We ran r²SCAN on Al₅Y₄Ca in #123 and found that its absorption cross section per unit volume of a small sphere in water from 400 to 700 nm is 12 μm²/μm³ and its absorption cross section per unit volume of a small sphere in water from 700 to 1350 nm is 3.3 μm²/μm³.
We ran r²SCAN on In₄La in #74 and found that its absorption cross section per unit volume of a small sphere in water from 400 to 700 nm is 13 μm²/μm³ and its absorption cross section per unit volume of a small sphere in water from 700 to 1350 nm is 2.7 μm²/μm³.
When CoPt3Te8 in C2/m is calculated with r²SCAN+rVV10, the absorption cross section per unit volume of a small sphere in water from 400 to 700 nm is 14 μm²/μm³ and the absorption cross section per unit volume of a small sphere in water from 700 to 1350 nm is 3.8 μm²/μm³.
We ran r²SCAN on Fe₂B₃ in #194 and found that its absorption cross section per unit volume of a small sphere in water from 400 to 700 nm is 10 μm²/μm³ and its absorption cross section per unit volume of a small sphere in water from 700 to 1350 nm is 4.8 μm²/μm³.